Calculated properties

Sc4Zr8N15 (C2/m, monoclinic), slab: large by r²SCAN (remark: −0.32 eV and −0.47 eV on other faces) → F adsorption energy (r2SCAN) 0.08 eV